First-principles data

(110)-oriented CdN2Si surface in I-42d, film thickness 16.9 Å | HSE06 | nearest-neighbor distance averaged over all atoms: 1.849 Å | distance between the top and bottom atomic planes of the slab: 15.92 Å | separation of the closest pair of atoms: 1.640 Å
GeTa2O6 in Cc, Cl on O's site, site 4a at 0.42 0.42 0.08 | HSE06 (remark: further charges may be stable) | transition level (+1/−1) above Ev: 2.79 eV | transition level (+1/−1) below Ec: 0.50 eV
C7H6FN3O4S2 in P1, +2.4% (001) biaxial strain | r2SCAN+D3(BJ) (remark: doubtful) | harmonic average of the effective mass of holes over crystal directions: 7.217 mₑ
1T-SiTe2, in the AsTe2 lattice | rMS-RPBEl (remark: doubtful) | ⟨vF⟩: 7.847 10⁵ m/s
MgRhSn2 in Cmcm | r²SCAN | L* (CIELAB colour): 78 | a* coordinate in CIELAB color space: 0.00 | CIELAB b* (+ yellow, − blue): 3 | C* (CIELAB color): 3
film of Pt(111) (Fm-3m) on AlPO4(0001) (P3121), coincidence cell 3 | r2SCAN+rVV10 with HSE06 band edges (remark: this method failed a lab check: a barrier's change between two metals on one substrate) | Schottky barrier to the conduction band: 4.02 eV | Schottky barrier to the valence band: 3.82 eV
Al2Co2IrPtTi2 in P-4m2 | r²SCAN | G: 99.0 GPa | Young modulus: 255 GPa | Poisson ratio: 0.29 | density ρ: 9.92 g/cm³ | hydrostatic bulk modulus: 199 GPa | universal elastic anisotropy index: 0.62
Fe3MgP4Ru3 in P-6m2 | r²SCAN | largest on-site spin moment (sphere-integrated): 2.45 Bohr magnetons
Ag2RhTi in I4/mmm, at p = 1.5 GPa | HSE06 | theoretical band gap: 0.00 eV
BiO8P2Y in I-4m2, hydrogen interstitial | HSE06 | transition level (+1/−1) above Ev: 3.96 eV | transition level (+1/−1) below Ec: 2.28 eV
As2CaPd4 in P42/mnm | r²SCAN | theoretical band gap: 0.00 eV
CN4NbTi4 in R-3m, phosphorus replacing nitrogen (next to 6 Ti), doped with 25% phosphorus | HSEsol | mean density of states in a window of roughly ±0.4 eV centred on EF: 0.306 states/eV per atom
Ba2O6SbTl in Fm-3m | r2SCAN shifted to the HSE06 gap | static index of refraction (electronic only): 2.16 | clamped-ion dielectric permittivity ε(∞): 4.66 | refractive index at 589 nm: 2.28 | optical absorption edge at 1 μm⁻¹ (direct transitions only): 1.71 eV | theoretical absorption threshold measured from the band-gap energy: 0.60 eV | optical absorption edge at 10 μm⁻¹ (direct transitions only): 3.80 eV
BaCl6NaPu in P-31c | r2SCAN+rVV10 shifted to the HSE06 gap | static index of refraction (electronic only): 1.62 | clamped-ion dielectric permittivity ε(∞): 2.63 | refractive index at 589 nm: 1.64 | Δn(λ → ∞): 0.013 | birefringence at a wavelength of 589 nm: 0.014 | Vd: 54
film of Ni2B(211) (I4/mcm) on SrCaGe(001) (Pnma) | r2SCAN+rVV10 with HSE06 band edges (remark: this method failed a lab check: a barrier's change between two metals on one substrate) | Schottky barrier to the conduction band: 0.73 eV | Schottky barrier to the valence band: 0.12 eV
Cu3STe3V in R3m | r²SCAN | single-crystal elastic constant C11: 75.7 GPa | single-crystal elastic constant C12: 25.9 GPa | single-crystal elastic constant C13: 20.6 GPa | single-crystal elastic constant C33: 59.5 GPa | single-crystal elastic constant C44: 21.3 GPa | single-crystal elastic constant C14: 0.7 GPa